First-principles data

| Compound | Symmetry | Theory | ΔH_f [eV atom⁻¹] |
|---|---|---|---|
| Cs2Ac2NpSe6 | C2/m | r2SCAN+rVV10 | -1.94 |
| orthorhombic AgIn3Y2 | Fmmm, no. 69 | r²SCAN | -0.54 |
| orthorhombic AgF3Ni | Cmcm, no. 63 | r2SCAN+U | -1.86 |
| monoclinic Bi2CmTiNbO9 | P2_1, no. 4 | r²SCAN | -2.62 |